C13H8Br3NO [P-1, No. 2]; r²SCAN+rVV10; E_above_hull 293 meV atom⁻¹; crystal binding energy relative to isolated atoms 5.06 eV atom⁻¹; mass density 2.29 g cm⁻³